DFT results

## triclinic NaLuSi2O4(OH)4 (P1)
r2SCAN+rVV10 results
volume of the conventional unit cell (16 atoms): 145.4 Å³